Mn3FeAs4 [P2/m] / r²SCAN / logarithmic volume derivative of the magnetic moment: 0.80 / bulk modulus B: 81.9 GPa
Tl2HfW3O12 [R-3m] / r²SCAN / average net Bader charge per Tl atom: 0.87 e / average net Bader charge per Hf atom: 2.76 e / average net Bader charge per W atom: 3.20 e / average net Bader charge per O atom: -1.17 e